{"formula": "ZnSi2As2Te2", "sg": "P-421m", "case": "wavelength: 193", "xc": "HSE06 with independent particles, at long wavelengths", "long-wave refractive index by independent particles on HSE06's bands": 3.16, "long-wave birefringence by independent particles on HSE06's bands": 0.023}